First-principles data

Crystal  Space group  Case  Method  Remark  Result
Al3RhMg2  R-3m, #166  at 15 GPa  r²SCAN+SOC  -  near-Fermi-level density of states (DOS, window half-width ≈ 0.2 eV) 0.280 states/eV per atom
Pd2Ni3W  Cmmm, #65  -  r2SCAN meta-GGA  -  DOS at the Fermi level (SOC included) 0.56 per eV per atom
ScNbCo4  F-43m  -1% biaxial strain in the (110) plane  DFT (PBEsol)  -  lowest q = 0 optical phonon frequency ν_opt (minus sign if imaginary) 77.80 cm⁻¹
BiOsO4  P-1  -  r²SCAN linear response  -  linear-response magnon bandwidth W 286 meV; Curie-Weiss temperature from linear response -781 K; spin-wave velocity vsw from linear-response theory 100.9 km/s; T_N^MFA (linear response) 1046 K
Cu3AgO4  P42/m, #84  -  r2SCAN meta-GGA  -  VB1–VB2 splitting in the spin channel of the VBM 0.02 eV
ScCuCl4  I-4, #82  -  DFT (PBEsol)  -  lowest q = 0 optical phonon frequency ν_opt (minus sign if imaginary) 55.52 cm⁻¹; average electronic part of the relative permittivity 3.677; long-wavelength index of refraction (isotropic average) 1.918; birefringence (ne − no) 0.119
BeRu3U2  R-3m, #166  -  r2SCAN meta-GGA  -  site-resolved magnetic moment (U) 1.29 Bohr magnetons; site-resolved magnetic moment (Ru) -0.25 Bohr magnetons
V3Pb4O10  I4/mmm, #139  -  DFT (PBEsol)  doubtful  average volume per atom 12 A^3/atom
NaAg2HF4  Fmm2, #42  -  r2SCAN meta-GGA  -  H–F nearest-neighbor distance 1.14 Å; Na–F nearest-neighbor distance 2.20 Å; Ag–F nearest-neighbor distance 2.38 Å
MoWAl2  P4mm, #99  -  HSE06 hybrid DFT  -  near-Fermi-level density of states (DOS, window half-width ≈ 0.2 eV) 0.311 states/eV per atom; avg. Fermi velocity vF 6.418 10⁵ m/s
PdCo5Se8  F-43m, #216  -  r²SCAN + spin-orbit coupling  -  net spin magnetization 0.06 T
Hg3Th  P63/mmc, #194  -  r2SCAN meta-GGA  -  absorption cross section per particle volume (C_abs/V) for a small sphere immersed in water, 400 to 700 nm 24 μm²/μm³; absorption cross section per particle volume (C_abs/V) for a small sphere immersed in water, 700 to 1350 nm 3.5 μm²/μm³